Computed values

1. Li2SiS3 (Cmc21): r²SCAN+rVV10 r2SCAN phonon thermal conductivity in the a direction at 300 K from Boltzmann transport theory 5.07 W/mK, lattice thermal conductivity along the b axis at 300 K (BTE, r2SCAN) 6.00 W/mK, lattice contribution to the c-axis thermal conductivity at 300 K from Boltzmann transport theory at the r2SCAN level 7.04 W/mK, Λ at κ_cum/κ_L = 0.5 (r2SCAN phonon BTE, 300 K) 59.8 nm, κ_L (avg., isotopically pure, 300 K, r2SCAN-BTE) 6.10 W/mK, four-phonon scattering rate of heat-carrying phonons normalized to their total rate at 300 K (Boltzmann equation, r2SCAN functional) 15.0 %
2. Sc3InS6 (R3): r²SCAN r2SCAN phonon thermal conductivity in the a direction at 300 K from Boltzmann transport theory 2.75 W/mK, lattice thermal conductivity along the b axis at 300 K (BTE, r2SCAN) 2.75 W/mK, lattice contribution to the c-axis thermal conductivity at 300 K from Boltzmann transport theory at the r2SCAN level 3.14 W/mK, Λ at κ_cum/κ_L = 0.5 (r2SCAN phonon BTE, 300 K) 47.9 nm, κ_L (avg., isotopically pure, 300 K, r2SCAN-BTE) 2.88 W/mK, four-phonon scattering rate of heat-carrying phonons normalized to their total rate at 300 K (Boltzmann equation, r2SCAN functional) 6.0 %
3. OsSbSe (P2_1/c): r²SCAN r2SCAN phonon thermal conductivity in the a direction at 300 K from Boltzmann transport theory 21.68 W/mK, lattice thermal conductivity along the b axis at 300 K (BTE, r2SCAN) 19.32 W/mK, lattice contribution to the c-axis thermal conductivity at 300 K from Boltzmann transport theory at the r2SCAN level 21.35 W/mK, Λ at κ_cum/κ_L = 0.5 (r2SCAN phonon BTE, 300 K) 84.9 nm, κ_L (avg., isotopically pure, 300 K, r2SCAN-BTE) 21.93 W/mK, four-phonon scattering rate of heat-carrying phonons normalized to their total rate at 300 K (Boltzmann equation, r2SCAN functional) 2.3 %
4. LaZn3As3 (Pnma): r²SCAN r2SCAN phonon thermal conductivity in the a direction at 300 K from Boltzmann transport theory 1.21 W/mK, lattice thermal conductivity along the b axis at 300 K (BTE, r2SCAN) 2.77 W/mK, lattice contribution to the c-axis thermal conductivity at 300 K from Boltzmann transport theory at the r2SCAN level 1.56 W/mK, Λ at κ_cum/κ_L = 0.5 (r2SCAN phonon BTE, 300 K) 30.4 nm, κ_L (avg., isotopically pure, 300 K, r2SCAN-BTE) 1.86 W/mK, four-phonon scattering rate of heat-carrying phonons normalized to their total rate at 300 K (Boltzmann equation, r2SCAN functional) 7.5 %
5. BiZnVO5 (P21/c): r²SCAN r2SCAN phonon thermal conductivity in the a direction at 300 K from Boltzmann transport theory 1.70 W/mK, lattice thermal conductivity along the b axis at 300 K (BTE, r2SCAN) 1.38 W/mK, lattice contribution to the c-axis thermal conductivity at 300 K from Boltzmann transport theory at the r2SCAN level 1.79 W/mK, Λ at κ_cum/κ_L = 0.5 (r2SCAN phonon BTE, 300 K) 19.3 nm, κ_L (avg., isotopically pure, 300 K, r2SCAN-BTE) 1.61 W/mK, four-phonon scattering rate of heat-carrying phonons normalized to their total rate at 300 K (Boltzmann equation, r2SCAN functional) 11.0 %
6. orthorhombic indium monosulfide: r²SCAN+rVV10 r2SCAN phonon thermal conductivity in the a direction at 300 K from Boltzmann transport theory 3.38 W/mK, lattice thermal conductivity along the b axis at 300 K (BTE, r2SCAN) 5.65 W/mK, lattice contribution to the c-axis thermal conductivity at 300 K from Boltzmann transport theory at the r2SCAN level 7.94 W/mK, Λ at κ_cum/κ_L = 0.5 (r2SCAN phonon BTE, 300 K) 81.0 nm, κ_L (avg., isotopically pure, 300 K, r2SCAN-BTE) 5.67 W/mK, four-phonon scattering rate of heat-carrying phonons normalized to their total rate at 300 K (Boltzmann equation, r2SCAN functional) 7.3 %
7. KNdPdO3 (C2/m): r²SCAN r2SCAN phonon thermal conductivity in the a direction at 300 K from Boltzmann transport theory 5.73 W/mK, lattice thermal conductivity along the b axis at 300 K (BTE, r2SCAN) 5.49 W/mK, lattice contribution to the c-axis thermal conductivity at 300 K from Boltzmann transport theory at the r2SCAN level 1.69 W/mK, Λ at κ_cum/κ_L = 0.5 (r2SCAN phonon BTE, 300 K) 36.3 nm, κ_L (avg., isotopically pure, 300 K, r2SCAN-BTE) 4.29 W/mK, four-phonon scattering rate of heat-carrying phonons normalized to their total rate at 300 K (Boltzmann equation, r2SCAN functional) 7.8 %
8. CuCd2GaS4 (I-42m): r²SCAN r2SCAN phonon thermal conductivity in the a direction at 300 K from Boltzmann transport theory 5.59 W/mK, lattice thermal conductivity along the b axis at 300 K (BTE, r2SCAN) 5.59 W/mK, lattice contribution to the c-axis thermal conductivity at 300 K from Boltzmann transport theory at the r2SCAN level 4.78 W/mK, Λ at κ_cum/κ_L = 0.5 (r2SCAN phonon BTE, 300 K) 105.4 nm, κ_L (avg., isotopically pure, 300 K, r2SCAN-BTE) 5.40 W/mK, four-phonon scattering rate of heat-carrying phonons normalized to their total rate at 300 K (Boltzmann equation, r2SCAN functional) 18.5 %
9. HgCd2S3 (Cc): r²SCAN+rVV10 r2SCAN phonon thermal conductivity in the a direction at 300 K from Boltzmann transport theory 1.01 W/mK, lattice thermal conductivity along the b axis at 300 K (BTE, r2SCAN) 0.83 W/mK, lattice contribution to the c-axis thermal conductivity at 300 K from Boltzmann transport theory at the r2SCAN level 1.01 W/mK, Λ at κ_cum/κ_L = 0.5 (r2SCAN phonon BTE, 300 K) 8.0 nm, κ_L (avg., isotopically pure, 300 K, r2SCAN-BTE) 0.96 W/mK, four-phonon scattering rate of heat-carrying phonons normalized to their total rate at 300 K (Boltzmann equation, r2SCAN functional) 33.0 %